With r²SCAN, we obtain for Sc5Mg2Cu2Ag (P4/mbm) an energy above the convex hull of 52 meV per atom, an atomization energy per atom of 3.55 eV/atom, an electronic density of states at the Fermi level N(EF) of 0.92 per eV per atom, a bare Sommerfeld coefficient of 21.7 mJ/(mol K²) and a crystal density of 4.02 g/cm^3.
With r²SCAN, we obtain for SrLaSn2 (P4/mmm, #123) an energy above the convex hull of 115 meV per atom, an atomization energy per atom of 3.80 eV/atom, an electronic density of states at the Fermi level N(EF) of 0.54 per eV per atom, a bare Sommerfeld coefficient of 5.08 mJ/(mol K²), a crystal density of 6.16 g/cm^3 and a formation enthalpy with spin-orbit coupling of -0.744 eV/atom.
Calculations on CaMgInGa (F-43m) with r²SCAN yield an energy above the convex hull of 112 meV per atom, an atomization energy per atom of 2.60 eV/atom, an electronic density of states at the Fermi level N(EF) of 0.22 per eV per atom, a bare Sommerfeld coefficient of 2.04 mJ/(mol K²) and a crystal density of 4.44 g/cm^3.
With r²SCAN, we obtain for Ca3Sn13 (Amm2, #38) an energy above the convex hull of 126 meV per atom, an atomization energy per atom of 3.22 eV/atom, an electronic density of states at the Fermi level N(EF) of 0.40 per eV per atom, a bare Sommerfeld coefficient of 15.0 mJ/(mol K²), a crystal density of 6.28 g/cm^3 and a formation enthalpy with spin-orbit coupling of -0.180 eV/atom.
With r²SCAN, we obtain for Sc2Ti2Sb2N (I4/mmm, #139) an energy above the convex hull of 83 meV per atom, an atomization energy per atom of 5.08 eV/atom, an electronic density of states at the Fermi level N(EF) of 0.48 per eV per atom, a bare Sommerfeld coefficient of 7.98 mJ/(mol K²), a crystal density of 5.73 g/cm^3 and a formation enthalpy with spin-orbit coupling of -1.182 eV/atom.
Calculations on Sr2MgZn4Si3 (P-4m2) with r²SCAN yield an energy above the convex hull of 44 meV per atom, an atomization energy per atom of 2.85 eV/atom, an electronic density of states at the Fermi level N(EF) of 0.25 per eV per atom, a bare Sommerfeld coefficient of 5.8 mJ/(mol K²) and a crystal density of 4.59 g/cm^3.
Calculations on Y3Pt3Zn (Cmcm, #63) with r²SCAN yield an energy above the convex hull of 50 meV per atom, an atomization energy per atom of 5.58 eV/atom, an electronic density of states at the Fermi level N(EF) of 0.61 per eV per atom, a bare Sommerfeld coefficient of 10.01 mJ/(mol K²), a crystal density of 10.27 g/cm^3 and a formation enthalpy with spin-orbit coupling of -1.149 eV/atom.
With r2SCAN+rVV10, we obtain for KAg2HfCl8 (P-1, #2) an energy above the convex hull of 74 meV per atom, an atomization energy per atom of 3.55 eV/atom, an electronic density of states at the Fermi level N(EF) of 0.14 per eV per atom, a bare Sommerfeld coefficient of 3.8 mJ/(mol K²), a crystal density of 3.87 g/cm^3 and a formation enthalpy with spin-orbit coupling of -1.514 eV/atom.
With r2SCAN+rVV10, we obtain for Sn3AsS6 (P21/m, #11) an energy above the convex hull of 130 meV per atom, an atomization energy per atom of 3.53 eV/atom, an electronic density of states at the Fermi level N(EF) of 0.23 per eV per atom, a bare Sommerfeld coefficient of 5.4 mJ/(mol K²), a crystal density of 4.25 g/cm^3 and a formation enthalpy with spin-orbit coupling of -0.333 eV/atom.
Calculations on Rh3Zn7 (C2/m, #12) with r²SCAN yield an energy above the convex hull of 14 meV per atom, an atomization energy per atom of 3.06 eV/atom, an electronic density of states at the Fermi level N(EF) of 0.26 per eV per atom, a bare Sommerfeld coefficient of 6.2 mJ/(mol K²) and a crystal density of 9.43 g/cm^3.
Calculations on TbCo2Ge2 (I4/mmm, #139) with r²SCAN yield an energy above the convex hull of 0.0 meV per atom, an electronic density of states at the Fermi level N(EF) of 0.49 per eV per atom, a bare Sommerfeld coefficient of 5.85 mJ/(mol K²), a crystal density of 8.86 g/cm^3 and a net moment of the non-4f electrons of 0.00 μB per formula unit.
With r²SCAN, we obtain for BiTi4N2S (P-6m2) an energy above the convex hull of 107 meV per atom, an atomization energy per atom of 5.56 eV/atom, an electronic density of states at the Fermi level N(EF) of 0.46 per eV per atom, a bare Sommerfeld coefficient of 8.72 mJ/(mol K²), a crystal density of 6.96 g/cm^3 and a formation enthalpy with spin-orbit coupling of -1.351 eV/atom.
With r²SCAN, we obtain for CoRh (P-6m2, #187) an energy above the convex hull of 45 meV per atom, an atomization energy per atom of 5.07 eV/atom, an electronic density of states at the Fermi level N(EF) of 0.78 per eV per atom, a bare Sommerfeld coefficient of 3.66 mJ/(mol K²) and a crystal density of 10.67 g/cm^3.
Calculations on TlTaS2 (P63/mmc, #194) with r2SCAN+rVV10 yield an energy above the convex hull of 0.0 meV per atom, an atomization energy per atom of 5.24 eV/atom, an electronic density of states at the Fermi level N(EF) of 0.38 per eV per atom, a bare Sommerfeld coefficient of 3.60 mJ/(mol K²), a crystal density of 9.13 g/cm^3 and a formation enthalpy with spin-orbit coupling of -0.999 eV/atom.
With r²SCAN, we obtain for Ca2Rh3AuSn4 (P-4m2, #115) an energy above the convex hull of 90 meV per atom, an atomization energy per atom of 4.28 eV/atom, an electronic density of states at the Fermi level N(EF) of 0.58 per eV per atom, a bare Sommerfeld coefficient of 13.6 mJ/(mol K²), a crystal density of 8.00 g/cm^3 and a formation enthalpy with spin-orbit coupling of -0.581 eV/atom.
Calculations on Ru4Al13 (C2/m, #12) with r²SCAN yield an energy above the convex hull of 0.0 meV per atom, an atomization energy per atom of 4.80 eV/atom, an electronic density of states at the Fermi level N(EF) of 0.21 per eV per atom, a bare Sommerfeld coefficient of 8.3 mJ/(mol K²) and a crystal density of 4.81 g/cm^3.
Calculations on η-trimanganese dinitride (Mn3N2) with r²SCAN yield an energy above the convex hull of 0.0 meV per atom, an atomization energy per atom of 4.44 eV/atom, an electronic density of states at the Fermi level N(EF) of 0.28 per eV per atom, a bare Sommerfeld coefficient of 3.30 mJ/(mol K²) and a crystal density of 6.05 g/cm^3.
Calculations on Sc2MnGe2 (P4/mbm, #127) with r²SCAN yield an energy above the convex hull of 25 meV per atom, an atomization energy per atom of 4.55 eV/atom, an electronic density of states at the Fermi level N(EF) of 0.41 per eV per atom, a bare Sommerfeld coefficient of 4.85 mJ/(mol K²) and a crystal density of 5.30 g/cm^3.
Calculations on TiCu6Zn5 (Cmmm, #65) with r²SCAN yield an energy above the convex hull of 42 meV per atom, an atomization energy per atom of 3.05 eV/atom, an electronic density of states at the Fermi level N(EF) of 0.30 per eV per atom, a bare Sommerfeld coefficient of 8.4 mJ/(mol K²) and a crystal density of 8.22 g/cm^3.
With r²SCAN, we obtain for Ti4Co2Ga5 (P2/m) an energy above the convex hull of 63 meV per atom, an atomization energy per atom of 4.30 eV/atom, an electronic density of states at the Fermi level N(EF) of 0.37 per eV per atom, a bare Sommerfeld coefficient of 9.6 mJ/(mol K²) and a crystal density of 6.69 g/cm^3.
Calculations on La6RhIn3 (Pnnm) with r²SCAN yield an energy above the convex hull of 72 meV per atom, an atomization energy per atom of 4.16 eV/atom, an electronic density of states at the Fermi level N(EF) of 0.78 per eV per atom, a bare Sommerfeld coefficient of 18.4 mJ/(mol K²) and a crystal density of 6.76 g/cm^3.
With r²SCAN, we obtain for Ni3Zn2Al2 (R-3m) an energy above the convex hull of 58 meV per atom, an atomization energy per atom of 3.86 eV/atom, an electronic density of states at the Fermi level N(EF) of 0.29 per eV per atom, a bare Sommerfeld coefficient of 4.76 mJ/(mol K²) and a crystal density of 6.71 g/cm^3.
With r²SCAN, we obtain for CoRuAs6 (C2/m, #12) an energy above the convex hull of 64 meV per atom, an atomization energy per atom of 3.78 eV/atom, an electronic density of states at the Fermi level N(EF) of 0.43 per eV per atom, a bare Sommerfeld coefficient of 8.00 mJ/(mol K²) and a crystal density of 6.93 g/cm^3.
Calculations on La2Ag6In (P-3m1, #164) with r²SCAN yield an energy above the convex hull of 55 meV per atom, an atomization energy per atom of 3.32 eV/atom, an electronic density of states at the Fermi level N(EF) of 0.50 per eV per atom, a bare Sommerfeld coefficient of 10.62 mJ/(mol K²) and a crystal density of 8.46 g/cm^3.
Calculations on ScPd8Sb2 (C2/m, #12) with r²SCAN yield an energy above the convex hull of 51 meV per atom, an atomization energy per atom of 4.37 eV/atom, an electronic density of states at the Fermi level N(EF) of 0.36 per eV per atom, a bare Sommerfeld coefficient of 9.3 mJ/(mol K²), a crystal density of 10.33 g/cm^3 and a formation enthalpy with spin-orbit coupling of -0.552 eV/atom.
Calculations on Sc3ZrIr4 (R-3m, #166) with r²SCAN yield an energy above the convex hull of 27 meV per atom, an atomization energy per atom of 6.84 eV/atom, an electronic density of states at the Fermi level N(EF) of 0.44 per eV per atom, a bare Sommerfeld coefficient of 8.32 mJ/(mol K²), a crystal density of 12.14 g/cm^3 and a formation enthalpy with spin-orbit coupling of -1.039 eV/atom.
With r²SCAN, we obtain for Zr3CoAu (C2/m, #12) an energy above the convex hull of 132 meV per atom, an atomization energy per atom of 5.31 eV/atom, an electronic density of states at the Fermi level N(EF) of 0.97 per eV per atom, a bare Sommerfeld coefficient of 11.45 mJ/(mol K²), a crystal density of 8.88 g/cm^3 and a formation enthalpy with spin-orbit coupling of -0.283 eV/atom.
Calculations on Mg2Ni3Ir (R-3m, #166) with r²SCAN yield an energy above the convex hull of 32 meV per atom, an atomization energy per atom of 4.31 eV/atom, an electronic density of states at the Fermi level N(EF) of 0.75 per eV per atom, a bare Sommerfeld coefficient of 10.68 mJ/(mol K²), a crystal density of 8.48 g/cm^3 and a formation enthalpy with spin-orbit coupling of -0.231 eV/atom.
With r2SCAN+rVV10, we obtain for La4IrPS2 (P2/m, #10) an energy above the convex hull of 68 meV per atom, an atomization energy per atom of 6.12 eV/atom, an electronic density of states at the Fermi level N(EF) of 0.75 per eV per atom, a bare Sommerfeld coefficient of 14.16 mJ/(mol K²), a crystal density of 6.61 g/cm^3 and a formation enthalpy with spin-orbit coupling of -1.832 eV/atom.
With r²SCAN, we obtain for Mg8AgAl2 (Immm, #71) an energy above the convex hull of 44 meV per atom, an atomization energy per atom of 2.17 eV/atom, an electronic density of states at the Fermi level N(EF) of 0.32 per eV per atom, a bare Sommerfeld coefficient of 8.2 mJ/(mol K²) and a crystal density of 2.59 g/cm^3.
Calculations on Tb2Au2In (P4/mbm) with r²SCAN (remark: 4f levels left out) yield an energy above the convex hull of 0.0 meV per atom, an electronic density of states at the Fermi level N(EF) of 0.64 per eV per atom, a bare Sommerfeld coefficient of 7.55 mJ/(mol K²), a crystal density of 11.72 g/cm^3 and a formation enthalpy with spin-orbit coupling of -0.936 eV/atom.
With r2SCAN+rVV10, we obtain for IrBi3 (Im-3) an energy above the convex hull of 0.0 meV per atom, an atomization energy per atom of 3.86 eV/atom, an electronic density of states at the Fermi level N(EF) of 0.04 per eV per atom, a bare Sommerfeld coefficient of 0.40 mJ/(mol K²), a crystal density of 12 g/cm^3 and a formation enthalpy with spin-orbit coupling of 0.018 eV/atom.